full-Heusler MnCo2Si(110) slab, 3.9 Å film
functional: DFT-PBE
net magnetic moment: 1.14 μB/atom

SrCa2Cd (Cmcm, no. 63), wavelength: 532, thickness: 10
functional: PBEsol, for the best-conducting or the mean polarisation
remark: above a zero of ε1 at 3.94 eV that is too damped to count
energy of the lowest plasmon for the best-conducting or the mean polarisation: 8.22 eV